Simulation summary

r2SCAN+rVV10 predicts that Y3Te2S [P-3m1] has a worst-axis ρ_0λ of 19.2 ×10⁻¹⁶ Ω m².

r2SCAN gives NaLiMnSe2 (sodium lithium manganese selenide) [P3m1] an average volume of sodium atoms by Bader partitioning of 9.8 Å3, an average volume of lithium atoms by Bader partitioning of 3.6 Å3, an average volume of manganese atoms by Bader partitioning of 15.4 Å3 and an average volume of selenium atoms by Bader partitioning of 40.0 Å3.